With r2SCAN, we obtain for LaOs2B2 (lanthanum osmium boride) [Fddd] a shear modulus G of 67 GPa and a Young modulus of 180 GPa. With r2SCAN, we obtain for Mn3Fe9Co intermetallic [P1] a shear modulus G of 71 GPa and a Young modulus of 180 GPa. With r2SCAN+rVV10, we obtain for In4SnTe7 (indium tin telluride) [Pmn21] a shear modulus G of 9.0 GPa, a Young modulus of 23.2 GPa, a Poisson ratio of 0.28, a mass per unit volume of 5.40 g cm⁻³, a bulk modulus of 17.9 GPa and a universal anisotropy index A^U of 0.87. Calculations on K2Zr(NH2)6 [R-3c] with r2SCAN yield a shear modulus G of 11.1 GPa, a Young modulus of 28.9 GPa, a Poisson ratio of 0.30, a mass per unit volume of 2.21 g cm⁻³, a bulk modulus of 24.2 GPa and a universal anisotropy index A^U of 0.27. Calculations on Na2MgGeO4 [Pc] with r2SCAN yield a shear modulus G of 33 GPa and a Young modulus of 86 GPa. Calculations on PdCu5 intermetallic [C2/m] with r2SCAN yield a shear modulus G of 53.6 GPa, a Young modulus of 145 GPa, a Poisson ratio of 0.36, a mass per unit volume of 9.72 g cm⁻³, a bulk modulus of 167 GPa and a universal anisotropy index A^U of 1.7. With r2SCAN, we obtain for BaAg2Al5 [Immm] a shear modulus G of 44.5 GPa, a Young modulus of 110 GPa, a Poisson ratio of 0.24, a mass per unit volume of 4.89 g cm⁻³, a bulk modulus of 71.0 GPa and a universal anisotropy index A^U of 0.13. With r2SCAN, we obtain for Li2SrSnS4 (lithium strontium tin sulfide) [I-42m] a shear modulus G of 21.8 GPa, a Young modulus of 55.7 GPa, a Poisson ratio of 0.28, a mass per unit volume of 3.23 g cm⁻³, a bulk modulus of 39.8 GPa and a universal anisotropy index A^U of 0.40. As measured, Li2SrSnS4 (I-42m) has a density of 3.296 g/cm³ (tetragonal, calculated from X-ray cell). With r2SCAN, we obtain for Zr2Ag2In intermetallic [Cmmm] a shear modulus G of 36.9 GPa, a Young modulus of 99.2 GPa, a Poisson ratio of 0.34, a mass per unit volume of 8.51 g cm⁻³, a bulk modulus of 105 GPa and a universal anisotropy index A^U of 1.1. With r2SCAN, we obtain for NbRu6Al5 intermetallic [Immm] a shear modulus G of 117 GPa and a Young modulus of 299 GPa. Calculations on La2ZrO5 (lanthanum zirconium oxide) [Pnma] with PBEsol yield a shear modulus G of 62 GPa and a Young modulus of 162 GPa. With r2SCAN, we obtain for YGa2Sb (yttrium gallium antimonide) [P4/mmm] a shear modulus G of 34.4 GPa, a Young modulus of 88.0 GPa, a Poisson ratio of 0.28, a mass per unit volume of 6.62 g cm⁻³, a bulk modulus of 66.2 GPa and a universal anisotropy index A^U of 0.25. With r2SCAN+U, we obtain for Cr4V2O9 (chromium vanadium oxide) [P-3c1] a shear modulus G of 93.8 GPa, a Young modulus of 248 GPa, a Poisson ratio of 0.32, a mass per unit volume of 5.09 g cm⁻³, a bulk modulus of 230 GPa and a universal anisotropy index A^U of 0.04. With r2SCAN, we obtain for NaTl-type LiZn [Fd-3m] a shear modulus G of 29.6 GPa, a Young modulus of 73.6 GPa, a Poisson ratio of 0.24, a mass per unit volume of 4.24 g cm⁻³, a bulk modulus of 47.6 GPa and a universal anisotropy index A^U of 2.6. Calculations on NiAlP (nickel aluminum phosphide) [F-43m] with r2SCAN yield a shear modulus G of 52 GPa and a Young modulus of 140 GPa. With r2SCAN, we obtain for ScIn [P4/mmm] a shear modulus G of 39 GPa and a Young modulus of 100 GPa.